Simulation summary

## orthorhombic Ga3Zr2Te (Cmcm, orthorhombic)
r²SCAN+rVV10 results
net magnetic moment: 0.00 μB/formula unit

## hexagonal CoMg3 (P6_3cm, hexagonal)
r²SCAN results
magnetic moment: 0.00 μB/formula unit

## monoclinic Pt2Pd2Fe (C2/m, monoclinic)
r²SCAN results
net moment: 4.8 μB/formula unit

## MgTiVO4 (P4122)
r²SCAN results
net magnetic moment per formula unit: 0.00 μB

## orthorhombic CrCaO3 (Pnma, orthorhombic)
r²SCAN+U+rVV10 results
total magnetic moment per formula unit: 0.00 μB

## orthorhombic Al7Mn5Sc (Imm2, orthorhombic)
r²SCAN results
total spin moment: 0.00 μB/formula unit

## BaMn2P2 (I4/mmm)
PBEsol results
remark: other calculations of this phase find no net moment
magnetic moment: 2.68 μB per formula unit

## tetragonal ZnCdP4 (P4_1, tetragonal)
r²SCAN+rVV10 results
magnetic moment: 0.00 μB/formula unit